Computed values

r2SCAN meta-GGA gives BaRh2Zn3 (#191) an energy above hull of 40 meV/atom, a cohesive energy of 3.28 eV/atom, a states at Fermi level of 0.25 per eV per atom, an unenhanced Sommerfeld coefficient of 3.54 mJ/(mol K²) and a density of 7.91 g/cm³.
r2SCAN meta-GGA gives PdPt5Sn2 (#55) an energy above hull of 0.0 meV/atom, a cohesive energy of 5.30 eV/atom, a states at Fermi level of 0.28 per eV per atom, an unenhanced Sommerfeld coefficient of 5.28 mJ/(mol K²), a density of 16.86 g/cm³ and a formation energy with spin-orbit coupling of -0.386 eV/atom.
r2SCAN meta-GGA gives CuAu-type copper indium telluride (CuInTe2) a lowest optical phonon at the zone centre (negative if imaginary) of 46.90 cm⁻¹, a mean linear thermal expansion coefficient at 300 K of 9.261 10⁻⁶/K, a mean Grüneisen parameter at 300 K of 1.036, a heat capacity at constant pressure at 300 K of 97.68 J/(mol K) and an entropy at 298.15 K of 173.48 J/(mol K). Measurements on CuInTe2 (I-42d) find a standard entropy of 180.8 J/(mol K) (298 K, integrated from measured Cp, low-temperature calorimetry). Measurements on CuInTe2 (chalcopyrite, I-42d) find a linear thermal expansion coefficient of 7.1 10⁻⁶/K (300 K).
r2SCAN meta-GGA predicts that Ta5Ru6Sn (#10) has an energy above hull of 42 meV/atom, a cohesive energy of 7.11 eV/atom, a states at Fermi level of 0.54 per eV per atom, an unenhanced Sommerfeld coefficient of 15.4 mJ/(mol K²), a density of 14.28 g/cm³ and a formation energy with spin-orbit coupling of -0.378 eV/atom.
r2SCAN meta-GGA gives BaIn3Ga (#63) an energy above hull of 6 meV/atom, a cohesive energy of 2.92 eV/atom, a states at Fermi level of 0.18 per eV per atom, an unenhanced Sommerfeld coefficient of 2.10 mJ/(mol K²) and a density of 6.52 g/cm³.
r2SCAN meta-GGA gives CrFeRh6 (#123) an energy above hull of 11 meV/atom, a cohesive energy of 5.23 eV/atom, a states at Fermi level of 0.81 per eV per atom, an unenhanced Sommerfeld coefficient of 15.28 mJ/(mol K²) and a density of 11.14 g/cm³.
r2SCAN meta-GGA gives La2RhAu2 (C2/m) an energy above hull of 4 meV/atom, a cohesive energy of 4.88 eV/atom, a states at Fermi level of 0.61 per eV per atom, an unenhanced Sommerfeld coefficient of 7.20 mJ/(mol K²), a density of 10.33 g/cm³ and a formation energy with spin-orbit coupling of -0.861 eV/atom.
r2SCAN, quasi-harmonic to first order, at constant pressure, with the electrons' part, if any predicts that Y3AlC (Pm-3m) has a heat capacity at constant pressure at 300 K by r2SCAN of 114.0 J/(mol K).